Simulation summary

PBE predicts that marcasite-type RuSb2 (space group Pnnm) has a unit-cell volume of 131.3 Å³, a number of atoms in the cell of 6 and a volume per atom of 21.88 Å³.
PBEsol predicts that Al1 Au1 Mg1 (space group F4̄3m) has a unit-cell volume of 235.7 Å³ and a number of formula units Z of 4.
PBEsol predicts that Br1 Lu3 O4 (space group P4/mmm) has a unit-cell volume of 127.7 Å³ and a number of atoms in the cell of 8.
PBEsol gives L11 PtPd a unit-cell volume (hexagonal axes, 6 atoms) of 88.32 Å³.
PET-MAD-S 1.6 (machine-learned potential) predicts that Cs2 F2 Ga1 H4 Li1 (space group C2/m) has a unit-cell volume (Z = 2) of 334.3 Å³.
PBEsol gives WC-type VN (space group P-6m2) a unit-cell volume of 16.68 Å³ and a number of formula units Z of 1.
r²SCAN gives Re1 V1 (space group Pm3̄m) a unit-cell volume of 27.58 Å³ and a number of formula units Z of 1.
r²SCAN predicts that Hf2 Mg1 N3 (space group Immm) has a unit-cell volume (Z = 2) of 134.6 Å³.
PBE predicts that B1 Ta1 (space group Fm3̄m) has a unit-cell volume (Z = 4) of 97.04 Å³ and a volume per atom of 12.13 Å³.
r²SCAN gives Li1 P1 (space group Pna2₁) a unit-cell volume (16 atoms) of 302.2 Å³.
PBEsol predicts that NbVB4 (space group Immm) has a unit-cell volume (Z = 2) of 101.4 Å³ and a volume per atom of 8.450 Å³.
PBEsol predicts that As1 Ca2 P1 Sn2 (space group P4mm) has a unit-cell volume of 153.7 Å³ and a number of formula units Z of 1.
r²SCAN predicts that Cs1 Po1 (space group Pbam) has a unit-cell volume (Z = 4) of 388.2 Å³ and a volume per atom of 48.52 Å³.
HSE06 gives Mo1 Rh6 W1 (space group P6̄m2) a unit-cell volume (8 atoms) of 110.2 Å³.
PBEsol predicts that C1 Ta1 (space group P6̄2m) has a unit-cell volume of 71.36 Å³, a number of formula units Z of 3 and a volume per atom of 11.89 Å³.
EAM (force field) gives Fe1 Mo1 Ni1 Pt1 (space group I4̄m2) a unit-cell volume of 104.5 Å³ and a number of formula units Z of 2.
SevenNet-l3i5 (machine-learned potential) gives KRbSe2O8F2 (space group P1) a unit-cell volume of 249.0 Å³ and a number of formula units Z of 1.
r²SCAN predicts that CuV2O6 (space group P-1) has a unit-cell volume (9 atoms) of 110.5 Å³ and a volume per atom of 12.28 Å³.
r²SCAN gives Nb1 Ta10 (space group C2/m) a unit-cell volume of 397.1 Å³ and a number of formula units Z of 2.
PET-OMAD-S (machine-learned potential) predicts that Mo2 Ta1 Ti1 (space group F4̄3m) has a unit-cell volume (16 atoms) of 252.9 Å³.
r²SCAN predicts that Li2 Pb3 S6 U1 (space group C2/m) has a unit-cell volume of 572.6 Å³ and a number of formula units Z of 2.
r²SCAN predicts that Ge1 Hg1 O8 P2 (space group C2/m) has a unit-cell volume (24 atoms) of 301.0 Å³.
r²SCAN predicts that Al1 Cs1 H1 P1 (space group P6₃mc) has a unit-cell volume of 187.8 Å³, a number of atoms in the cell of 8 and a volume per atom of 23.47 Å³.
PBEsol+U predicts that cubic BaTiO₃ (space group Pm3̄m) has a unit-cell volume of 63.87 Å³, a number of atoms in the cell of 5 and a volume per atom of 12.77 Å³.